{"formula": "monoclinic SbNO", "sg": "No. 9", "xc": "DFT-PBEsol", "unit cell volume [Å³]": 241.1, "number of formula units Z": 4, "volume per atom [Å³]": 20.09}
{"formula": "orthorhombic BaN6", "sg": "No. 70", "xc": "PET-MAD-S 1.6 (machine-learned potential)", "unit cell volume (56 atoms) [Å³]": 970.8, "volume per atom [Å³]": 17.34}
{"formula": "hexagonal Hf3Ru3SiAs2", "sg": "No. 189", "xc": "DFT-r2SCAN", "unit cell volume [Å³]": 142.4, "number of formula units Z": 1, "volume per atom [Å³]": 15.82}
{"formula": "TiMoPd", "sg": "P4/nmm", "xc": "DFT-HSE06", "unit cell volume (Z = 2) [Å³]": 92.15}
{"formula": "tetragonal CuCoAlO4", "sg": "No. 91", "xc": "r²SCAN+U", "unit cell volume (Z = 4) [Å³]": 261.2}
{"formula": "NiIn2", "sg": "I4/mcm", "xc": "SevenNet-0 (machine-learned potential)", "unit cell volume [Å³]": 234.5, "number of formula units Z": 4}
{"formula": "Zr4Pt4SnGeSi2", "sg": "Pm", "xc": "DFT-r2SCAN", "unit cell volume (12 atoms) [Å³]": 237.6}
{"formula": "tetragonal SrY3Zn4", "sg": "No. 123", "xc": "DFT-r2SCAN", "unit cell volume [Å³]": 191.8, "number of atoms in the cell": 8}